Simulation summary

Q: What does r²SCAN+rVV10 give for the NbS₂Br₂ bilayer?
A: The reversible work of separation per unit interface area is 0.220 J m-2, the in-plane interlayer spring constant per unit area (k_∥) is 10.4 GPa/nm and the vertical distance between the layers' facing surface atoms is 2.48 Å.

Task: estimate the r2SCAN result for CuCrTiS₄ (P2, No. 3).
Answer: energy above hull (E_hull) 88 meV per atom, E_coh 4.47 eV/atom and density ρ 4.00 g cm⁻³
When CuCrTiS4 (spinel, Fd-3m) is measured, the density is 3.93 g/cm³ (X-ray density).